Computed values

PtCo3GeSi3 (R3)
functional: PET-OMat-S (machine-learned potential)
lowest optical phonon at the zone centre (negative if imaginary): 91.00 cm⁻¹

Hf2Si3C4Ge (R3m), at 6 GPa
functional: PET-OMat-S (machine-learned potential)
lowest optical phonon at the zone centre (negative if imaginary): 40.19 cm⁻¹

chalcopyrite cadmium tin diarsenide (I-42d), +1.6% biaxial strain in the (110) plane
functional: DFT (r2SCAN)
lowest optical phonon at the zone centre (negative if imaginary): 46.32 cm⁻¹

PdSc2Si2 (P4/mbm)
functional: PET-OMAD-S (machine-learned potential)
lowest optical phonon at the zone centre (negative if imaginary): 85.97 cm⁻¹

YSO (Cmce)
functional: SevenNet-l3i5 (machine-learned potential)
lowest optical phonon at the zone centre (negative if imaginary): 107.3 cm⁻¹

AgTlS (P-6m2)
functional: DFT (r2SCAN)
lowest optical phonon at the zone centre (negative if imaginary): 52.08 cm⁻¹

Ga3CuSb2Se2 (P-4m2)
functional: PET-OMat-S (machine-learned potential)
lowest optical phonon at the zone centre (negative if imaginary): 43.67 cm⁻¹

Zr2TiAu (P4/mmm)
functional: PET-OMat-S (machine-learned potential)
lowest optical phonon at the zone centre (negative if imaginary): 86.42 cm⁻¹

Ni2TiHf (P2_1/m)
functional: DFT (PBEsol)
lowest optical phonon at the zone centre (negative if imaginary): 92.29 cm⁻¹

Ba6SSe3Te2 (C2/m)
functional: PET-OMat-S+D3(BJ) (machine-learned potential)
lowest optical phonon at the zone centre (negative if imaginary): 38.38 cm⁻¹

Ir4P4TeSe3 (R3), on the lattice of Ir4As4TeSe3
functional: DFT (PBEsol)
lowest optical phonon at the zone centre (negative if imaginary): 110.7 cm⁻¹

K2NiF4-type dibarium stannate
functional: optB88-vdW
lowest optical phonon at the zone centre (negative if imaginary): 88.97 cm⁻¹

Ca3WO6 (P21/c), +2.4% biaxial strain in the (100) plane
functional: PET-OMat-S (machine-learned potential)
lowest optical phonon at the zone centre (negative if imaginary): 73.77 cm⁻¹

InScLaMg (F-43m)
functional: DFT (PBEsol)
lowest optical phonon at the zone centre (negative if imaginary): 123.2 cm⁻¹
electron-phonon coupling constant λ: 0.275
electrons' mean free path at 300 K: 3.938 nm

B2 cobalt monoaluminide, +4.5% shear strain between [001] and [110]
functional: DFT (r2SCAN)
lowest optical phonon at the zone centre (negative if imaginary): 316.5 cm⁻¹

ZnCuPtSr (R3m), +2.4% uniaxial strain along [1-100]
functional: DFT (r2SCAN)
lowest optical phonon at the zone centre (negative if imaginary): 64.99 cm⁻¹